1. tetragonal Ca<sub>2</sub>Rh<sub>5</sub>B<sub>2</sub>Sb in P4/mbm, tetragonal: r2SCAN mean interband ε2 from 800 to 2500 nm 28
2. Hf2GaTe in Cmcm: r2SCAN+rVV10 mean interband ε2 from 800 to 2500 nm 19
3. tetragonal Hf<sub>2</sub>Rh<sub>2</sub>Ag in P4/mbm, tetragonal: r2SCAN mean interband ε2 from 800 to 2500 nm 38
4. V4Cr5Al in P4/mmm: r2SCAN mean interband ε2 from 800 to 2500 nm 21
5. hexagonal Y<sub>4</sub>ZnN<sub>3</sub> in P6<sub>3</sub>/mmc, hexagonal: r2SCAN mean interband ε2 from 800 to 2500 nm 19
6. tetragonal Y<sub>3</sub>Co<sub>2</sub>B<sub>2</sub>N<sub>3</sub> in I4/mmm, tetragonal: r2SCAN mean interband ε2 from 800 to 2500 nm 15
7. tetragonal Ni<sub>2</sub>Zn<sub>5</sub> in P4/mbm, tetragonal: r2SCAN mean interband ε2 from 800 to 2500 nm 14
8. cubic Ba<sub>2</sub>SnSbO<sub>6</sub> in Fm-3m, cubic: r2SCAN mean interband ε2 from 800 to 2500 nm 1.3
9. SrPdAl6 in P4/mmm: r2SCAN mean interband ε2 from 800 to 2500 nm 29
10. monoclinic Y<sub>2</sub>In<sub>2</sub>Al in C2/m, monoclinic: r2SCAN mean interband ε2 from 800 to 2500 nm 32
11. Y2NiP in Amm2: r2SCAN mean interband ε2 from 800 to 2500 nm 19
12. orthorhombic Zr<sub>2</sub>Ir<sub>5</sub>Sn in Pbam, orthorhombic: r2SCAN mean interband ε2 from 800 to 2500 nm 27
13. Ba2PtCu3Sb4 in P-4m2: r2SCAN mean interband ε2 from 800 to 2500 nm 27
14. Pd6AuSb in P4/mmm: r2SCAN mean interband ε2 from 800 to 2500 nm 48
15. YZr2Rh2 in I4/mmm: r2SCAN mean interband ε2 from 800 to 2500 nm 27
16. orthorhombic HfTi<sub>2</sub>AlN in Cmcm, orthorhombic: r2SCAN mean interband ε2 from 800 to 2500 nm 24
17. tetragonal Pd<sub>3</sub>Al in I4/mcm, tetragonal: r2SCAN mean interband ε2 from 800 to 2500 nm 34
18. trigonal Hf<sub>4</sub>Al<sub>2</sub>CN in P-3m1, trigonal: r2SCAN mean interband ε2 from 800 to 2500 nm 22
19. monoclinic Rh<sub>3</sub>AuGe<sub>4</sub> in Pm, monoclinic: r2SCAN mean interband ε2 from 800 to 2500 nm 20
20. tetragonal Fe<sub>2</sub>Ni<sub>5</sub>Cu in I4/mmm, tetragonal: r2SCAN mean interband ε2 from 800 to 2500 nm 29
21. tetragonal Mg<sub>6</sub>ZnSn in P4/mmm, tetragonal: r2SCAN mean interband ε2 from 800 to 2500 nm 45
22. TaRuCu2 in I4/mmm: r2SCAN mean interband ε2 from 800 to 2500 nm 25
23. monoclinic Ti<sub>3</sub>Ru<sub>5</sub>P<sub>4</sub> in Pm, monoclinic: r2SCAN mean interband ε2 from 800 to 2500 nm 34
24. Sc2Pt4AlSn in Amm2: r2SCAN mean interband ε2 from 800 to 2500 nm 26